First-principles data

Hf4CN3 (Pm-3m)
functional: r²SCAN
cell volume V: 94.40 Å³
number of formula units Z: 1
volume per atom: 11.80 Å³

Au$_2$Sb$_2$Te (Cmc2$_1$, no. 36)
functional: r2SCAN+rVV10
cell volume V: 508.2 Å³
number of atoms in the cell: 20

NdLaCrGa$_6$ (F$\bar{4}$3m, no. 216)
functional: PET-OMat-S (machine-learned potential)
cell volume V: 718.1 Å³
number of formula units Z: 4
volume per atom: 19.95 Å³

Ni$_2$MnS$_3$ (R3m, no. 160)
functional: r²SCAN
cell volume V (hexagonal axes, Z = 3): 269.3 Å³

TbSn₃Bi₅ (P4/nmm, No. 129)
functional: r2SCAN+rVV10
cell volume V: 574.7 Å³
number of atoms in the cell: 18
volume per atom: 31.93 Å³

primitive tetragonal HoRh$_4$B$_4$
functional: r²SCAN
cell volume V (Z = 2): 207.7 Å³

Y$_2$ScHf$_3$Ir$_6$ (Immm, no. 71)
functional: MACE-MPA-0 (machine-learned potential)
remark: doubtful: it relaxed to a cell whose proportions differ from the given one's by over 8%
cell volume V: 442.9 Å³
number of formula units Z: 2

Zn4Se3Te (P3m1)
functional: LDA
cell volume V: 185.4 Å³
number of atoms in the cell: 8
volume per atom: 23.18 Å³

Nb$_3$AlC$_2$ (P6$_3$/mmc, no. 194)
functional: r²SCAN
cell volume V: 161.1 Å³
number of formula units Z: 2

NbSiB (Cmcm, no. 63)
functional: r²SCAN
cell volume V: 425.2 Å³
number of atoms in the cell: 36

RuZr (R-3m)
functional: PBEsol
cell volume V (hexagonal axes): 101.3 Å³
number of formula units Z: 3
volume per atom: 16.89 Å³

BaCu$_4$As$_2$ (Cmmm, no. 65)
functional: r2SCAN+SOC
cell volume V: 258.3 Å³
number of atoms in the cell: 14
volume per atom: 18.45 Å³

CdPb$_4$Te$_2$Se$_3$ (Cm, no. 8)
functional: HSE06
cell volume V (20 atoms): 618.9 Å³

Cd$_5$ZnS$_5$Se (P2, no. 3)
functional: r²SCAN
cell volume V (12 atoms): 298.6 Å³

Rb$_3$ZnCl$_6$ (Cmc2$_1$, no. 36)
functional: r2SCAN+rVV10
cell volume V: 1342 Å³
number of formula units Z: 4

CsRbGeF$_6$ (F$\bar{4}$3m, no. 216)
functional: PBE
cell volume V: 725.9 Å³
number of atoms in the cell: 36